Simulation summary

| Formula | Space group | Theory | Remark | Result |
|---|---|---|---|---|
| Hg2La | P6/mmm | DFT (r2SCAN) | - | unscreened Drude plasma frequency ħω_p 4.71 eV; lowest of the three principal unscreened plasma energies 4.03 eV; lowest plasmon energy 6.76 eV; plasmonic figure of merit −ε′/ε″ at 633 nm 0.66; solar-weighted absorptance of an optically thick sample 39 %; T_lum (film thickness 10 nm) 32 % |
| BiAsSe3 | P21/m | r²SCAN with spin–orbit coupling | The undoped crystal's own electrons and holes change the coefficient by 10 μV/K or more up to 10¹⁹ per cm³ at 600 K and up to 10²⁰ at 900 K, and the second set's often at heavier doping and lower temperature too. Those values hang on the gap, and on giving electrons and holes the same relaxation time. r2SCAN usually makes a gap too narrow. HSE06 gives these bands a gap of 0.67 eV | intrinsic thermopower at room temperature with a scattering rate proportional to the density of states -646 μV/K; intrinsic thermopower at 600 K with a scattering rate proportional to the density of states -281 μV/K; intrinsic thermopower at 900 K with a scattering rate proportional to the density of states -149 μV/K |